ZrRh4Si2 in Pnma by r²SCAN -> average volume of zirconium atoms by Bader partitioning 12.5 Å³, average volume of rhodium atoms by Bader partitioning 16.7 Å³, average volume of silicon atoms by Bader partitioning 10.1 Å³
rhombohedral Ca$_{3}$PdZn$_{8}$ in R$\bar{3}$m by r²SCAN -> average volume of calcium atoms by Bader partitioning 14.1 Å³, average volume of palladium atoms by Bader partitioning 24.5 Å³, average volume of zinc atoms by Bader partitioning 18.8 Å³
orthorhombic Rb$_{2}$LiTiSb$_{2}$ in Ibam by r2SCAN+rVV10 -> average volume of rubidium atoms by Bader partitioning 31.4 Å³, average volume of lithium atoms by Bader partitioning 4.3 Å³, average volume of titanium atoms by Bader partitioning 14.7 Å³, average volume of antimony atoms by Bader partitioning 55.8 Å³
rhombohedral Sc$_{4}$Ni$_{2}$Rh in R$\bar{3}$m by r²SCAN -> average volume of scandium atoms by Bader partitioning 12.1 Å³, average volume of nickel atoms by Bader partitioning 26.1 Å³, average volume of rhodium atoms by Bader partitioning 23.9 Å³
monoclinic SrCuIrO$_{6}$ in C2 by r²SCAN -> average volume of strontium atoms by Bader partitioning 17.5 Å³, average volume of copper atoms by Bader partitioning 8.2 Å³, average volume of iridium atoms by Bader partitioning 10.4 Å³, average volume of oxygen atoms by Bader partitioning 14.3 Å³
monoclinic Nb$_{2}$V$_{3}$P$_{2}$ in C2/m by r²SCAN -> average volume of niobium atoms by Bader partitioning 15.6 Å³, average volume of vanadium atoms by Bader partitioning 11.2 Å³, average volume of phosphorus atoms by Bader partitioning 17.1 Å³
monoclinic Ni$_{3}$PdGe$_{4}$ in Pm by r²SCAN -> average volume of nickel atoms by Bader partitioning 12.1 Å³, average volume of palladium atoms by Bader partitioning 16.5 Å³, average volume of germanium atoms by Bader partitioning 14.9 Å³
EuCd2 in Imma by r²SCAN -> average volume of europium atoms by Bader partitioning 23.4 Å³, average volume of cadmium atoms by Bader partitioning 29.4 Å³